Calculated properties

With r²SCAN, we obtain for In9 Rh4 Zr11 [Cmmm] a density of states at the Fermi level of 0.47 per eV per atom.
Calculations on a Si_Al center in Al2 C1 S1 [P-4m2] with HSE yield a (+/0) donor level above the valence band of 1.15 eV and a (+/0) donor level below the conduction band of 0.04 eV.
Calculations on CsCuPS3 [P21/c] with r²SCAN+rVV10 yield an n-type DOS effective mass of 2.1 m_e, an electron effective density of states (Nc) at 300 K of 7.6e+19 cm^-3, an energy separation to the next conduction band of 0.01 eV, an effective hole mass of 3.5 m_e, a m*_DOS,h of 3.3 m_e and a hole effective density of states (Nv) at 300 K of 1.5e+20 cm^-3.
With DFT-LDA, we obtain for ordered In0.8Al0.2P0.2As0.8 (100) [I-4m2] (8.4 Å film) a valence band maximum below the vacuum level of 5.21 eV.
With r²SCAN+rVV10, we obtain for non-crystalline Hf0.67Nb0.33Ox (remark: a learned potential made the glass) an average Born effective charge of Hf of 5.20 e, an average Born effective charge of Nb of 5.80 e and an average Born effective charge of O of -2.49 e.
Calculations on In2 La1 Pd1 Pt1 [P4/nmm] (+0.75% shear strain between [110] and [001]) with r²SCAN (remark: doubtful: it relaxed to a cell whose proportions differ from the given one's by over 8%) yield an electronic density of states near the Fermi level (within about 0.2 eV) of 0.679 states/eV per atom, a strain energy of -0.517 meV per atom and a shear stress τ of -0.149 GPa.
With r²SCAN, we obtain for ScCoCuSi2 [I-4m2] a magnetic moment of 0.27 μB per atom.
With r²SCAN, we obtain for B4 Ta3 V3 [Amm2] a real part of the relative permittivity at 633 nm of 3.4 and an imaginary permittivity ε″ at 633 nm of 23.